First-principles data

With DFT-LDA, we obtain for hexagonal cadmium telluride a unit cell volume of 132.6 Å³ and a number of atoms in the cell of 4. With MACE-MPA-0 (machine-learned potential), we obtain for AgAu4Ba2Cd2Zn [C222, #21] a volume of the conventional unit cell of 510.5 Å³ and a number of formula units Z of 2. With DFT (PBEsol), we obtain for Br3I3K2S [R3m, #160] a volume of the conventional unit cell (hexagonal axes, Z = 3) of 904.4 Å³. Calculations on Ca2Cl5Cs3I2 [I4/mmm, #139] with r²SCAN+rVV10 yield a unit cell volume of 860.6 Å³, a number of formula units Z of 2 and a volume per atom of 35.86 Å³. With r²SCANh, we obtain for AgLaSb2 [P4/nmm, #129] a unit cell volume (8 atoms) of 214.0 Å³ and a volume per atom of 26.75 Å³. With SevenNet-0 (machine-learned potential), we obtain for NiSi2Sr [P2_1/m, #11] a cell volume V (8 atoms) of 147.8 Å³ and a volume per atom of 18.48 Å³. With r²SCAN+rVV10, we obtain for AgLiSe2Tl2 [Ibam, #72] a cell volume V of 582.2 Å³ and a number of atoms in the cell of 24. Calculations on W3MoFe8 [P3m1] with SevenNet-0 (machine-learned potential) yield a unit cell volume (12 atoms) of 145.9 Å³.